First-principles data

Crystal & Method & Work of separation [J/m²] & Adhesion work (no more than twice the surface energy of the metal) [J/m²] & Equilibrium wetting angle θeq [°] & Film–substrate separation [Å] \\
\hline
Ru(0001) on Zr-ended Zr2SnC(0001) (211 MAX structure) & r2SCAN+rVV10 & 5.01 & 5.01 & 57.0 & 2.41 \\